RbSnIO6 (space group P6322), at 600 K by r²SCAN => median heat-carrier speed in the least thermally conductive direction 1.3 km s⁻¹, median relaxation time of heat-carrying phonons along the lowest-κ direction 5.4 ps